First-principles data

Crystal  Space group  Case  measured  Functional  Remark  Result
Nb3Se2  I4/mmm  -  -  r2SCAN+rVV10  -  formation energy -0.7 eV/atom
C$_{10}$H$_{20}$N$_{4}$O$_{4}$S  P$\bar{1}$, no. 2  -  -  r2SCAN+rVV10  -  shear modulus 9.2 GPa; Young's modulus 24.2 GPa; Poisson ratio 0.32; density 1.48 g/cm³; hydrostatic bulk modulus 13.6 GPa; universal anisotropy index 24
Zr$_{2}$CaF$_{10}$  C2/c, no. 15  -  -  r2SCAN meta-GGA  -  elastic constant (C44) 13.4 GPa; elastic constant (C55) 63.5 GPa; elastic constant (C66) 17.0 GPa; elastic constant (C15) -6.7 GPa; elastic constant (C25) 15.2 GPa; elastic constant (C35) -11.9 GPa
FrBaNbS4  P21/m  -  -  r2SCAN+rVV10  -  volume 32 Å³/atom
CrBiNa$_{2}$F$_{8}$  Cmmm, no. 65  -  -  r2SCAN+U  -  hole mass (along a) 30 m_e; hole mass (along b) 38 m_e
Zr$_{2}$Se$_{3}$S  Pmn2$_{1}$, no. 31  at 600 K  -  r2SCAN+rVV10  -  cubic forces at classical thermal displacements percent of harmonic 25; four phonon percent of heat carrying phonons scattering 14; tunnelling percent of conductivity 6
WCrTc2  Fm-3m  -  -  r2SCAN meta-GGA  -  formation energy 0.0 eV/atom
InCu$_{2}$Ba  P6$_{3}$/mmc, no. 194  -  -  r2SCAN meta-GGA  -  theoretical band gap 0.0 eV
Al$_{8}$AgPd$_{2}$  C2/m, no. 12  -  -  r2SCAN meta-GGA  -  mean Bader charge (Pd) -3.05 e; mean Bader charge (Ag) -1.54 e
Sn$_{2}$In$_{6}$Mg  P$\bar{3}$m1, no. 164  -  -  r2SCAN meta-GGA  -  resistivity times mean free path along worst axis 30.9 ×10⁻¹⁶ Ω m²
CeEuB8  Cmmm  -  -  r2SCAN meta-GGA  -  formation energy -0.6 eV/atom
AlGa$_{7}$Sb$_{8}$  F$\bar{4}$3m, no. 216  Si$_{\mathrm{Al}}$  -  HSE06 hybrid DFT  -  transition level above valence band (+1/0) 0.93 eV; transition level below conduction band (+1/0) 0.00 eV
β-(Al$_{0.625}$Ga$_{0.375}$)$_{2}$O$_{3}$/β-Al$_{0.75}$In$_{0.25}$GaO$_{3}$ heterojunction (substrate: β-Ga$_{2}$O$_{3}$(010))  -  -  -  a dielectric-dependent hybrid with spin–orbit coupling  this method failed a lab check: barrier for holes  hole barrier from the first layer into the second -0.054 eV
Nb$_{3}$Te$_{2}$Se$_{4}$  P3m1, no. 156  -  -  r2SCAN+rVV10  -  mean Bader basin volume (Nb) 14.6 Å³; mean Bader basin volume (Te) 33.0 Å³; mean Bader basin volume (Se) 28.5 Å³
BiCdAsO$_{5}$  P$\bar{1}$, no. 2  -1.5% biaxial strain in the (001) plane  -  MACE-MPA-0 (machine-learned potential)  -  volume 15 Å³/atom
MnSn2  I4/mcm  -  formation enthalpy -27.4 kJ/mol (tetragonal, 298 K)  B3LYP  -  formation energy 0.2 eV/atom